Calculated properties

Formula & Space group & Method & Result \\
\hline
monoclinic Cs₂In₂Sb₃ & C2/m, no. 12 & r2SCAN+rVV10 & volume of the conventional unit cell (Z = 4) 1163 Å³; volume per atom 41.52 Å³ \\
Mg6Zn2Te7Se & Imm2 & PBEsol & unit cell volume (32 atoms) 803.1 Å³ \\
tetragonal BaLaTi₂O₆ & P4/mmm, no. 123 & PBE & volume of the unit cell (10 atoms) 126.7 Å³ \\
orthorhombic ZrPtCo₅Ge₆ & Cmm2, no. 35 & PET-OMat-S (machine-learned potential) & unit cell volume (26 atoms) 362.1 Å³; volume per atom 13.93 Å³ \\
cubic scandium dodecaboride & - & PET-OMat-S (machine-learned potential) & conventional cell volume (52 atoms) 406.1 Å³ \\
tetragonal Ti₂HfCN₂ & I4/mmm, no. 139 & MACE-MPA-0 (machine-learned potential) & volume of the unit cell (12 atoms) 126.9 Å³; volume per atom 10.58 Å³ \\
monoclinic Rb₃CeF₆ & P2₁/c, no. 14 & r2SCAN+U & unit cell volume 440.0 Å³; number of formula units Z 2; volume per atom 22.00 Å³ \\
cubic Fe₃MoO₆ & Ia3̄, no. 206 & HSE06 & conventional cell volume 856.8 Å³; number of formula units Z 8 \\
rhombohedral Sc₃AlN₄ & R3̄m, no. 166 & PET-OMat-S (machine-learned potential) & unit cell volume (hexagonal axes) 258.2 Å³; number of formula units Z 3 \\
orthorhombic Ti₂In & Cmcm, no. 63 & PET-OMat-S (machine-learned potential) & cell volume V (12 atoms) 223.7 Å³ \\
LaMg2Zn2Sn2 & R-3m & r2SCAN & cell volume (hexagonal axes, 21 atoms) 480.3 Å³ \\
tetragonal In₂PBi & I4̄2d, no. 122 & PBEsol & unit cell volume 494.7 Å³; number of formula units Z 4 \\
monoclinic AgAsO₃ & C2/m, no. 12 & r2SCAN & unit cell volume 243.8 Å³; number of formula units Z 4 \\
rhombohedral MnPd₄Al₃ & R3̄m, no. 166 & r2SCAN & unit cell volume (hexagonal axes, 24 atoms) 345.4 Å³ \\
hexagonal HfTiN₂ & P6₃/mmc, no. 194 & r2SCAN & volume of the conventional unit cell 85.52 Å³; number of formula units Z 2 \\
Bi2Pt & Fm-3m & PET-OMAD-S (machine-learned potential) & cell volume V 312.5 Å³; number of formula units Z 4 \\